Computed values

Compound, Symmetry, Case, Theory, Remark, Result
Sr₈PtSi₂O₁₄, C2, "O-site vacancy (V_{O}), site 4c at 0.04 0.5 0.76", DD-RSH-CAM, further charges may be stable, transition level ε(+/0) measured from the VBM 1.96 eV; transition level ε(+/0) measured down from the CBM 4.05 eV
Mo2SeS3, P3m1, F on Se's site, DD-RSH-CAM, further charges may be stable, transition level ε(+/0) measured from the VBM 0.55 eV; transition level ε(+/0) measured down from the CBM 0.65 eV
Sr₂Zr₃O₈, C2/m, native Zr interstitial (Zrᵢ), r2SCAN with HSE06 band edges, -, transition level ε(4+/3+) measured from the VBM 3.94 eV; transition level ε(4+/3+) measured down from the CBM 1.56 eV; transition level ε(+/0) measured from the VBM 4.76 eV; transition level ε(+/0) measured down from the CBM 0.75 eV; transition level ε(0/-) measured from the VBM 5.08 eV; transition level ε(0/-) measured down from the CBM 0.42 eV
K₃Na₂SnP₃, Cmce, Na on the Sn site (Na_{Sn}), DD-RSH-CAM, -, transition level ε(3+/2+) measured from the VBM 0.08 eV; transition level ε(3+/2+) measured down from the CBM 2.18 eV; transition level ε(2+/+) measured from the VBM 0.76 eV; transition level ε(2+/+) measured down from the CBM 1.50 eV; transition level ε(+/-) measured from the VBM 0.89 eV; transition level ε(+/-) measured down from the CBM 1.37 eV
RbZnBe3F9, P-6c2, interstitial Be, HSE06 hybrid DFT, further charges may be stable, transition level ε(2+/+) measured from the VBM 5.71 eV; transition level ε(2+/+) measured down from the CBM 3.10 eV; transition level ε(+/0) measured from the VBM 8.63 eV; transition level ε(+/0) measured down from the CBM 0.17 eV
La₃GaO₆, Cmc2₁, Cr replacing Ga (Cr_{Ga}), HSE06 hybrid DFT, -, transition level ε(0/-) measured from the VBM 3.93 eV; transition level ε(0/-) measured down from the CBM 1.55 eV; transition level ε(-/2-) measured from the VBM 4.62 eV; transition level ε(-/2-) measured down from the CBM 0.86 eV
Ag₂GeTeS₂, Imm2, F replacing S (F_{S}), HSE06 hybrid DFT, -, transition level ε(+/0) measured from the VBM 0.97 eV; transition level ε(+/0) measured down from the CBM 0.02 eV
monoclinic zirconia, P2₁/c, vacancy–Nb defect pair (V_{Zr}–Nb_{Zr}), r2SCAN meta-GGA, -, transition level ε(3-/4-) measured from the VBM 4.06 eV
Zr₃O₃N₂, Cm, "vanadium replacing Zr, site 2a at 0.67 0 0.19", r2SCAN with HSE06 band edges, further charges may be stable, transition level ε(+/0) measured from the VBM 1.94 eV; transition level ε(+/0) measured down from the CBM 1.94 eV; transition level ε(0/-) measured from the VBM 2.29 eV; transition level ε(0/-) measured down from the CBM 1.59 eV; transition level ε(-/2-) measured from the VBM 3.44 eV; transition level ε(-/2-) measured down from the CBM 0.44 eV
platinum triiodide, C2/c, "Se replacing I (Se_{I}), site 8f at 0.14 0.1 0.12", HSE06 hybrid DFT, -, transition level ε(0/-) measured from the VBM 0.70 eV; transition level ε(0/-) measured down from the CBM 0.31 eV
4H-silicon carbide, -, vacancy–Mg defect pair (V_{Si}–Mg_{Si}), r2SCAN meta-GGA, Mg_Si–v_Si(+2) can rearrange into a lower defect; Mg_Si–v_Si can rearrange into a lower defect; at or just beyond a band edge in HSE06, transition level ε(2+/+) measured from the VBM -0.26 eV
ReO3-type scandium fluoride, -, native Sc interstitial (Scᵢ), HSE06 hybrid DFT, -, transition level ε(3+/2+) measured from the VBM 5.96 eV; transition level ε(3+/2+) measured down from the CBM 2.83 eV
quartz-type germanium dioxide, -, F replacing O (F_{O}), HSE06 hybrid DFT, -, transition level ε(+/-) measured from the VBM 4.24 eV; transition level ε(+/-) measured down from the CBM 1.22 eV
BiMg₂O₂(PO₄), Pnma, "Li replacing Mg (Li_{Mg}), site 4c at 0.41 0.25 0.8", r2SCAN with HSE06 band edges, further charges may be stable, transition level ε(0/-) measured from the VBM 1.35 eV; transition level ε(0/-) measured down from the CBM 3.73 eV
LiCuO, I4/mmm, Zn on Cu's site, HSE06 hybrid DFT, -, transition level ε(+/0) measured from the VBM 1.60 eV; transition level ε(+/0) measured down from the CBM 0.69 eV; transition level ε(0/-) measured from the VBM 2.01 eV; transition level ε(0/-) measured down from the CBM 0.28 eV
Aurivillius-phase strontium bismuth tantalate, Cmc2₁, "N replacing O (N_{O}), site 8b at 0.16 0.32 0.48", r2SCAN with HSE06 band edges, further charges may be stable, transition level ε(3+/-) measured from the VBM 1.86 eV; transition level ε(3+/-) measured down from the CBM 1.89 eV
Cd₃BeSe₄, P4̄3m, Se-site vacancy (V_{Se}), r2SCAN+rVV10 with HSE06 band edges, -, transition level ε(2+/0) measured from the VBM 0.74 eV; transition level ε(2+/0) measured down from the CBM 1.38 eV
rubidium cadmium chloride, Pnma, "Cl-site vacancy (V_{Cl}), site 4c at 0.33 0.25 0.5", r2SCAN+rVV10 with HSE06 band edges, -, transition level ε(+/-) measured from the VBM 3.67 eV; transition level ε(+/-) measured down from the CBM 1.45 eV
ordered Ga₀.₇₅Al₀.₂₅P, P4̄3m, Si replacing Ga (Si_{Ga}), DD-RSH-CAM, further charges may be stable, transition level ε(+/0) measured from the VBM 2.34 eV; transition level ε(+/0) measured down from the CBM 0.04 eV
tellurium trioxide, R3̄c, S replacing O (S_{O}), r2SCAN with HSE06 band edges, further charges may be stable, transition level ε(3+/2+) measured from the VBM 1.56 eV; transition level ε(3+/2+) measured down from the CBM 1.37 eV; transition level ε(2+/0) measured from the VBM 2.47 eV
La₂GaN₃, C2/c, H interstitial (Hᵢ), r2SCAN with HSE06 band edges, further charges may be stable, transition level ε(+/-) measured from the VBM 1.80 eV; transition level ε(+/-) measured down from the CBM 0.83 eV
Se₂S, C2, O replacing S (O_{S}), r2SCAN+rVV10 with HSE06 band edges, -, transition level ε(0/-) measured from the VBM 1.57 eV; transition level ε(0/-) measured down from the CBM 0.48 eV; transition level ε(-/2-) measured from the VBM 1.74 eV; transition level ε(-/2-) measured down from the CBM 0.31 eV
rutile titanium dioxide, P4₂/mnm, Mg interstitial (Mgᵢ), r2SCAN with HSE06 band edges, further charges may be stable, transition level ε(2+/+) measured from the VBM 3.25 eV; transition level ε(2+/+) measured down from the CBM 0.13 eV
double perovskite Ba2MgWO6, Fm-3m, K on Ba's site, HSE06 hybrid DFT, further charges may be stable, transition level ε(+/0) measured from the VBM 0.34 eV; transition level ε(+/0) measured down from the CBM 3.98 eV; transition level ε(0/-) measured from the VBM 0.50 eV; transition level ε(0/-) measured down from the CBM 3.82 eV
lanthanum oxysulfate, C2/c, La-site vacancy (V_{La}), HSE06 hybrid DFT, -, transition level ε(2+/+) measured from the VBM 1.30 eV; transition level ε(2+/+) measured down from the CBM 5.49 eV; transition level ε(+/0) measured from the VBM 1.44 eV; transition level ε(+/0) measured down from the CBM 5.36 eV
clinopyroxene zinc metasilicate, C2/c, "Si on the Zn site (Si_{Zn}), site 4e at 0 0.77 0.25", HSE06 hybrid DFT, further charges may be stable, transition level ε(2+/0) measured from the VBM 4.73 eV; transition level ε(2+/0) measured down from the CBM 0.81 eV
chalcopyrite magnesium germanium phosphide, -, C replacing P (C_{P}), HSE06 hybrid DFT, -, transition level ε(0/-) measured from the VBM 0.31 eV; transition level ε(0/-) measured down from the CBM 1.80 eV
PtAs2, Pa-3, Te on As's site, r2SCAN with HSE06 band edges, further charges may be stable, transition level ε(+/0) measured from the VBM 0.61 eV; transition level ε(+/0) measured down from the CBM 0.00 eV
amorphous Si₄N₂O₅, -, "La replacing Si (La_{Si}), mean over sites", r2SCAN meta-GGA, the same calculation in HSE06 failed its lab check in oxides; a learned potential made the glass, transition level ε(0/-) measured from the VBM 0.88 eV
YZnAsO, P4/nmm, Mg on Y's site, r2SCAN with HSE06 band edges, -, transition level ε(0/-) measured from the VBM 0.01 eV; transition level ε(0/-) measured down from the CBM 1.79 eV
AgScS₂, P3̄m1, H interstitial (Hᵢ), r2SCAN with HSE06 band edges, -, transition level ε(+/-) measured from the VBM 1.36 eV; transition level ε(+/-) measured down from the CBM 0.58 eV
BaCaZnP₂, Cmc2₁, La replacing Ba (La_{Ba}), HSE06 hybrid DFT, -, transition level ε(+/0) measured from the VBM 1.18 eV; transition level ε(+/0) measured down from the CBM 0.02 eV